DFT results

With r2SCAN+D3(BJ), we obtain for BiSbSTe2 in P2/m an average distance between S and its 6 nearest neighbours of 2.963 Å.